orthorhombic U2TlSe6 in Immm, No. 71 was studied in r2SCAN+rVV10, where its largest spin moment within a sphere equals 1.96 μB.